DFT results

Ca₃Ta₂O₃Te₄ in #173
functional: OFR2
volume of the conventional unit cell (Z = 2): 541.0 Å³

TiFeRuGe in F-43m
functional: DFT-r2SCAN
volume of the conventional unit cell (16 atoms): 206.1 Å³
volume per atom: 12.88 Å³

GeSSe in #186
functional: PET-OMat-S+D3(BJ) (machine-learned potential)
volume of the conventional unit cell: 126.9 Å³
number of atoms in the cell: 6

lithium tellurate in #14
functional: DFT-r2SCAN
volume of the conventional unit cell: 145.9 Å³
number of atoms in the cell: 14

CsCa2Cl5 in P-1
functional: r2SCAN+rVV10
volume of the conventional unit cell (16 atoms): 563.7 Å³

RbAgCrO₄ in #164
functional: r2SCAN+rVV10
volume of the conventional unit cell (Z = 2): 210.7 Å³

SrAu₄S₃ in #62
functional: DFT-r2SCAN
volume of the conventional unit cell: 743.7 Å³
number of formula units Z: 4

TaW₂ in #69
functional: vdW-DF-C09
volume of the conventional unit cell (Z = 4): 196.2 Å³